First-principles data

MgCd3Se4 (C2/m) / HSE06 hybrid DFT / d_min(Cd–first shell): 2.817 Å / longest Cd–X distance (X = first-shell neighbor): 2.845 Å